We ran DFT (PBEsol) on BaAl2Si2O8 (space group P-3) and found that its heat of formation is -3.06 eV/atom. In the lab, BaAl2Si2O8 (phase not stated) shows a formation enthalpy of -4222.1 kJ/mol (298 K).
When Cd2Zn4S3Se3 (space group P3m1) (+1% biaxial strain in the (10-10) plane) is calculated with Stillinger-Weber (force field), the min. optical phonon freq. at Γ (imag. as negative) is 40.96 cm^-1.